DFT results

| Compound | Symmetry | Method | Result | measured |
|---|---|---|---|---|
| tetragonal PbTiO3 | P4mm, No. 99 | DFT-PBEsol | lattice constant a 3.875 Å; density 7.997 g/cm³; mean distance to the nearest neighbour 1.999 Å; shortest distance from Pb to its first shell of neighbours 2.509 Å; longest distance from Pb to its first shell of neighbours 2.782 Å | a = 3.899, c = 4.153 Å (tetragonal perovskite, 298 K), density = 7.94 g/cm³ |
| β′-AgCd | - | DFT-PBEsol | lattice constant a 3.307 Å; density 10.12 g/cm³; mean distance to the nearest neighbour 2.864 Å | a = 3.33 Å (β', CsCl type, 298 K) |